At the r2SCAN level, the Mo-Nb-Pd compound MoNbPd<sub>4</sub> (space group Pmmm, no. 47) shows a density of 11.21 g/cm3, a mean distance to the closest neighbouring atom of 2.744 Å, a lattice parameter a of 2.780 Å, a length of lattice vector b of 3.940 Å, a unit cell dimension c of 8.313 Å and a ⟨d<sub>NN</sub>⟩ (Mo site, 12-fold coordination) of 2.766 Å.
At the LDA level, TiCoNi2 (space group P4/mmm) (+2% biaxial strain in the (001) plane) shows a DOS within ~0.2 eV of E<sub>F</sub> of 1.083 states/eV per atom, an average Fermi velocity of 1.826 10⁵ m/s, a spin polarization near the Fermi level of -21.60 % and a highest spin magnetic moment among all atomic sites of 0.258 μB.
At the r2SCAN+rVV10 level, Sr<sub>2</sub>SbH (space group P4/nmm, no. 129) (at 300 K) shows a phonon frequency below which 50% of the heat is carried for a grain size of 100 nm of 74 cm-1 and a phonon frequency below which 90% of the heat is carried for a grain size of 100 nm of 127 cm-1.
According to the RPA on a reaction (on r2SCAN's orbitals), CoTe2 (space group P-3m1) (reaction: uptake_S) has an energy released on reaction with solid S (RPA) of 0.40 eV per S atom.
According to r2SCAN, CsMgH<sub>3</sub> (cesium magnesium hydride) (space group R-3m, no. 166) (temperature: 300) has a phonon thermal conductivity along the c axis at room temperature from r2SCAN Boltzmann transport calculations of 4.58 W/m·K.
According to r2SCAN, the Sr-Ca-Sn compound SrCaSn<sub>6</sub> (space group P-6m2, no. 187) has an Im ε<sub>inter</sub> at ħω = 0.5 eV of 69, an Im ε<sub>inter</sub> at ħω = 0.75 eV of 56, an Im ε<sub>inter</sub> at ħω = 1 eV of 35, an Im ε<sub>inter</sub> at ħω = 1.25 eV of 31, an Im ε<sub>inter</sub> at ħω = 1.5 eV of 42 and an Im ε<sub>inter</sub> at ħω = 2 eV of 25.
According to the study of adsorption in the RPA (on RPBE's orbitals and structures), the (10-11) surface of MgNi6Si4 (space group P-6m2) has a RPA energy of CO bound to a single surface atom minus that at its lowest-energy other site of -0.13 eV.
According to r2SCAN, the Sc-Hf-Ag compound Sc<sub>5</sub>HfAg<sub>4</sub> (space group P4/mmm, no. 123) has a ΔH<sub>f</sub> of -0.19 eV per atom.